{"compound": "BaCeP₂O₈", "space_group": "C2/c, no. 15", "method": "DFT (r2SCAN)", "energy above the hull (EAH) [meV/atom]": 0.0, "atomisation energy per atom [eV/atom]": 6.03, "calculated density [g/cc]": 4.90}
{"compound": "ordered Zr₀.₅Ti₀.₅Mn", "space_group": "P4/mmm, no. 123", "method": "DFT (r2SCAN)", "shear modulus [GPa]": 33.4, "E [GPa]": 87.6, "Poisson's ratio": 0.31, "calculated density [g/cc]": 6.13, "B [GPa]": 77.4, "AU": 0.85}
{"compound": "ordered AlP₀.₅As₀.₂₅Sb₀.₂₅", "space_group": "R3m, no. 160", "method": "AK13", "harmonic average of the effective mass of holes over crystal directions [m0]": 0.344}
{"compound": "ZnPtCoTi", "space_group": "F4̄3m, no. 216", "method": "DFT (r2SCAN)", "unscreened Drude plasma frequency ħω_p [eV]": 3.36, "lowest bulk plasmon energy [eV]": 14.59, "opaque-surface solar absorptance α_sol [%]": 47, "fraction of daylight transmitted by a 10-nm-thick film [%]": 16, "absorptive part ε2 of the interband dielectric function averaged from 800 to 2500 nm": 22}
{"compound": "PtP₂O₆F₂", "space_group": "P3̄, no. 147", "system": "(0001) surface, outermost layer F, subsurface P", "method": "r²SCAN+rVV10", "outward shift δz of outer F atoms with respect to mid-slab [Å]": 0.00}
{"compound": "Ga₄AuTe₇", "space_group": "Pmn2₁, no. 31", "method": "r²SCAN+rVV10", "Au 5d electron count per atom (filled states)": 9.7, "occupied Au 5d band center relative to the Fermi level [eV]": -3.70, "Ga 4s electron count per atom (filled states)": 1.2, "occupied Ga 4s band center relative to the Fermi level [eV]": -7.11, "Ga 4p electron count per atom (filled states)": 1.9, "Te 5s electron count per atom (filled states)": 1.7}
{"compound": "AlNb₃P₆O₂₄", "space_group": "R3, no. 146", "system": "electrons as charge carriers", "method": "HSE06 + SOC", "remark": "The electrons are so heavy that they may hop rather than move in bands, which the calculation assumes", "maximum S²σ/τ at room temperature [×10¹⁰ W/(m K² s)]": 5.5, "maximum S²σ/τ at 600 K [×10¹⁰ W/(m K² s)]": 5.7, "maximum S²σ/τ at 900 K [×10¹⁰ W/(m K² s)]": 5.7}
{"compound": "WMoO4", "space_group": "P-1", "system": "temperature: 300, mass of: W, mass: 96.0", "method": "Boltzmann equation in the hybrid HSE06, with W's mass set to 96", "HSE06-BTE average phonon linewidth normalized by frequency at room temperature with mass substitution on one element [%]": 0.74, "relative coherence contribution to the lattice thermal conductivity at room temperature (BTE, HSE06, mass of one element modified) [%]": 0.94, "four-phonon scattering fraction for heat-carrying phonons at room temperature (BTE, HSE06, one element's mass changed) [%]": 2.1, "median mean free path for heat conduction at room temperature from the phonon Boltzmann equation with HSE06 and a modified mass for one element [nm]": 75.7}
{"compound": "WTi₂CaO₈", "space_group": "C2/m, no. 12", "method": "hybrid DFT (HSE06)", "unit-cell parameter a [Å]": 7.245, "cell parameter along the b axis [Å]": 6.300, "lattice parameter c [Å]": 6.524, "calculated density [g/cc]": 5.031, "mean distance to the closest neighbouring atom [Å]": 1.886, "∠(a, c) of the conventional cell [degrees]": 97.07}
{"compound": "Zr2AuAl", "space_group": "Pmmm", "method": "DFT (r2SCAN)", "interband contribution to ε2 at 0.5 eV": 57, "interband contribution to ε2 at 0.75 eV": 36, "interband contribution to ε2 at 1 eV": 28, "interband contribution to ε2 at 1.25 eV": 22, "interband contribution to ε2 at 1.5 eV": 20, "interband contribution to ε2 at 2 eV": 18}
{"compound": "rock-salt MnN", "space_group": "Fm-3m", "system": "(100) surface", "method": "DFT (r2SCAN)", "surface energy σ [J/m^2]": 0.98}
{"compound": "AuPd", "space_group": "C2/m, no. 12", "method": "DFT (PBEsol)", "V/N [Å3/atom]": 15.7}